| formula | space group | theory | remark | result |
|---|---|---|---|---|
| AuRhZrSc | P4mm | r²SCAN | - | energy above hull 82 meV/atom; cohesive energy 5.43 eV/atom; states at Fermi level 0.83 per eV per atom; unenhanced Sommerfeld coefficient 7.88 mJ/(mol K²); density 9.89 g/cm³; formation energy with spin-orbit coupling -0.798 eV/atom |
| Sn4Ti6Zr | R-3m | r²SCAN | - | energy above hull 0.0 meV/atom; cohesive energy 4.70 eV/atom; states at Fermi level 0.58 per eV per atom; unenhanced Sommerfeld coefficient 15.2 mJ/(mol K²); density 6.61 g/cm³; formation energy with spin-orbit coupling -0.447 eV/atom |
| ScAuAl2 | Cmcm | r²SCAN | - | energy above hull 55 meV/atom; cohesive energy 4.28 eV/atom; states at Fermi level 0.46 per eV per atom; unenhanced Sommerfeld coefficient 4.32 mJ/(mol K²); density 6.81 g/cm³; formation energy with spin-orbit coupling -0.642 eV/atom |
| Al0.7P0.3O1.8 glass | - | r2SCAN+rVV10 | a learned potential made the glass | vibrational entropy at 300 K 1.62 k_B per atom; zero-point energy 98.4 meV/atom |